We ran r2SCAN+rVV10 on Pd1 S6 Ta2 (C2/m) and found that its volume of the unit cell (Z = 2) is 351.0 Å³.